DFT results

Crystal; Space group; Case; Theory; Remark; Result
C5H11Cl2O3V; P-1; -; r2SCAN+rVV10; -; "single-crystal elastic constant C11 25.5 GPa; single-crystal elastic constant C12 6.3 GPa; single-crystal elastic constant C13 11.4 GPa; single-crystal elastic constant C22 25.6 GPa; single-crystal elastic constant C23 8.6 GPa; single-crystal elastic constant C33 20.4 GPa"
CaBi2O4; C2/c; Ni on Ca's site, site 8f at 0.21 0.21 0.34; r2SCAN with HSE06 band edges; -; "E_ZPL (electron capture, initial charge +1) 2.36 eV; Franck–Condon shift for electron capture at charge +1 0.86 eV; mean energy of the phonons coupled to electron capture by a center of charge +1 59 meV; lower bound on the Huang–Rhys factor S for electron capture in charge state +1 14.5; classical CC-diagram barrier to nonradiative electron trapping by a defect of charge +1 0.65 eV; luminescence band maximum for radiative capture of an electron by the defect with charge +1 1.50 eV"
Mo(110) on zinc blende-type BN(110); -; -; r2SCAN+rVV10; this method failed its lab check; "ideal work of separation (W_sep) 2.59 J m-2; min(W_sep, 2γ_metal) 2.59 J m-2; θc 103 °"
Cs₂NiPuO₆; C2/m; -; r2SCAN+U; -; μ_0M_s 0.12 T